Computed values

crystal & symmetry & functional & calculated whole band gap of the insulating spin [eV] \\
\hline
strontium americium osmium oxide Sr$_{2}$AmOsO$_{6}$ & P2$_{1}$/c & r2SCAN & 3.10 \\